Simulation summary

[r²SCAN] PtIn6Ga2O8 (space group Fm-3m): low-frequency dielectric constant = 14.6